Formula, Space group, System, Theory, Result
NbRh3/AlN(000-1) metal-semiconductor junction, -, -, DFT-r2SCAN, interface energy per unit area 2.26 J m⁻²
SiSeS, Ima2, at 600 K, r²SCAN+rVV10, phonon frequency at 50% of cumulative κ_lat (grain size 100 nm) 80 cm-1; phonon frequency at 90% of cumulative κ_lat (grain size 100 nm) 256 cm-1